Calculations on Tl2TeSe4 in #12 with r2SCAN+rVV10 yield a cohesive energy of 2.80 eV/atom, a density of 6.94 g/cm³ and a formation energy with spin-orbit coupling of -0.183 eV/atom.
With r2SCAN+rVV10, we obtain for CsInUTe3 in #11 a cohesive energy of 3.80 eV/atom, a density of 6.12 g/cm³ and a formation energy with spin-orbit coupling of -0.964 eV/atom.